DFT results

| compound | symmetry | system | method | remark | result |
|---|---|---|---|---|---|
| andalusite (Al2SiO5) | - | silicon-site boron (B_Si) | HSE06 hybrid DFT | - | trap level E_t − E_v (+1/0) 1.02 eV; trap depth E_c − E_t (+1/0) 5.80 eV; trap level E_t − E_v (0/-1) 1.24 eV; trap depth E_c − E_t (0/-1) 5.59 eV |
| baddeleyite (ZrO2) | - | niobium-nitrogen pair (Nb_Zr–N_O) | HSE06 hybrid DFT | N_O–Nb_Zr(+6) may not be converged; N_O–Nb_Zr(+5) may not be converged | trap level E_t − E_v (+6/+5) 0.97 eV; trap depth E_c − E_t (+6/+5) 4.24 eV |
| HfZrO4 | Pc | vacancy-yttrium pair (V_O–Y_Hf), ordered alloy structure | PBE0 | - | trap level E_t − E_v (+1/0) 4.26 eV; trap level E_t − E_v (0/-1) 4.70 eV; trap level E_t − E_v (-1/-3) 5.70 eV |
| Hg3Se2Cl2 | I213 | vacancy on the selenium sublattice (V_Se) | r2SCAN+rVV10 with HSE06 band edges | further charges may be stable | trap level E_t − E_v (+2/0) 1.52 eV; trap depth E_c − E_t (+2/0) 1.37 eV; trap level E_t − E_v (0/-2) 2.50 eV; trap depth E_c − E_t (0/-2) 0.38 eV |
| Ag2HgGeS4 | I-42m | Ge on Hg's site | r2SCAN with HSE06 band edges | further charges may be stable | trap level E_t − E_v (+2/0) 0.58 eV; trap depth E_c − E_t (+2/0) 0.64 eV |
| Rb2SrThS4 | P2/m | strontium on the rubidium site (Sr_Rb), at (0.5, 0.5, 0) on a 1e lattice site | HSE06 hybrid DFT | further charges may be stable | trap level E_t − E_v (+1/0) 3.09 eV; trap depth E_c − E_t (+1/0) 0.11 eV |
| MgCdTeSe | R3m | Cd vacancy | HSE06 hybrid DFT | further charges may be stable | trap level E_t − E_v (+2/-1) 0.23 eV; trap depth E_c − E_t (+2/-1) 1.60 eV; trap level E_t − E_v (-1/-2) 0.87 eV; trap depth E_c − E_t (-1/-2) 0.96 eV |
| Mo3Se4S2 | P3m1 | vacancy on the sulfur sublattice (V_S), 1b site (1/3, 2/3, 0.27) | HSE06 hybrid DFT | - | trap level E_t − E_v (0/-1) 0.59 eV; trap depth E_c − E_t (0/-1) 0.27 eV |